DFT results

formula, space group, functional, result
BaNb2O6, Pbam, DFT-r2SCAN, cell volume (Z = 2) 250.2 Å³
SrNi, R-3m, r²SCAN+rVV10, "cell volume (hexagonal axes, 12 atoms) 337.4 Å³"
Zr2VN2 (zirconium vanadium nitride), C2/m, DFT-r2SCAN, cell volume 258.4 Å³; number of formula units Z 4; volume per atom 12.92 Å³
Ti4AlAsN2, P-6m2, DFT-HSE06, cell volume 102.3 Å³; number of formula units Z 1
disilver telluride, Pn-3m, DFT-PBE, cell volume (6 atoms) 226.6 Å³
Cd5HgSTe5, Pmm2, PET-OMat-S (machine-learned potential), cell volume (12 atoms) 414.8 Å³
Li3BiO4, I-43m, DFT-PBEsol, cell volume 655.3 Å³; number of formula units Z 8
AlB2-type zirconium boride, -, optB86b-vdW, cell volume 30.71 Å³; number of formula units Z 1
In2AlGaO6 (indium aluminum gallium oxide), R3, DFT-PBE, cell volume (hexagonal axes) 337.9 Å³; number of atoms in the cell 30
intermetallic LaPd2Ga, Pna2_1, DFT-r2SCAN, cell volume (16 atoms) 317.9 Å³; volume per atom 19.87 Å³
alpha-trimagnesium dibismuthide, P-3m1, DFT-r2SCAN, cell volume (Z = 1) 139.6 Å³
Pa2TeCl8, C2/m, r²SCAN+rVV10, cell volume (22 atoms) 759.9 Å³; volume per atom 34.54 Å³
spinel zinc gallium oxide, Fd-3m, PET-OMat-S (machine-learned potential), cell volume (56 atoms) 606.3 Å³; volume per atom 10.83 Å³
CsNdS2, R-3m, DFT-PBEsol, "cell volume (hexagonal axes, Z = 3) 356.2 Å³"
C4H8I4Sn, P-421c, r²SCAN+D3(BJ), cell volume 634.4 Å³; number of formula units Z 2
BaYSe2H, P4/mmm, DFT-HSE06, cell volume (5 atoms) 131.8 Å³
CaAg4Zn2, I4/mmm, DFT-r2SCAN, cell volume 256.7 Å³; number of atoms in the cell 14
NaCeSe2 (sodium cerium selenide), R-3m, r²SCAN+rVV10, "cell volume (hexagonal axes, 12 atoms) 328.8 Å³"
SrSb2O2S2, P-1, r²SCAN+rVV10, cell volume 289.1 Å³; number of formula units Z 2
Ru3InSiGe, I4/mmm, DFT-r2SCAN, cell volume (Z = 4) 339.1 Å³
BaSiOSe2, P2_1, DFT-PBE, cell volume 305.5 Å³; number of atoms in the cell 10; volume per atom 30.55 Å³
MgGaAlS4 (magnesium gallium aluminum sulfide), I-4, r²SCAN+rVV10, cell volume 305.2 Å³; number of formula units Z 2
LiTlO, Pmmn, rev-vdW-DF2, cell volume (6 atoms) 101.4 Å³
Ga5Sb3N6As2, P3m1, DFT-PBEsol, cell volume (Z = 1) 255.1 Å³; volume per atom 15.94 Å³